First-principles data

According to r2SCAN+rVV10, La2CuAuSe4 (space group P21212) has a volume of the conventional unit cell (16 atoms) of 387.4 Å³.
According to r2SCAN-L, Fe7Al2 (space group P-3m1, no. 164) has a volume of the conventional unit cell (9 atoms) of 106.6 Å³.
At the SevenNet-0 (machine-learned potential) level, HfZrTiN3 (space group C2, no. 5) shows a unit cell volume of 135.5 Å³ and a number of atoms in the cell of 12.
According to HISS, TlCu3O2 (space group P2) has a conventional cell volume of 197.4 Å³, a number of formula units Z of 2 and a volume per atom of 16.45 Å³.
According to r2SCAN meta-GGA, LaZnAl2Ge (space group Fmm2, no. 42) has a unit cell volume of 398.4 Å³ and a number of atoms in the cell of 20.
At the DFT (PBEsol) level, Cu6GaPb (space group Pmm2, no. 25) shows a unit cell volume (8 atoms) of 108.2 Å³ and a volume per atom of 13.52 Å³.
At the PET-OMAD-S (machine-learned potential) level, ZrPdSi (space group P-6m2, no. 187) shows a unit cell volume of 49.29 Å³ and a number of atoms in the cell of 3.
According to DFT (PBEsol), Zr3CO (space group R-3, no. 148) has a unit cell volume (hexagonal axes) of 435.8 Å³ and a number of formula units Z of 6.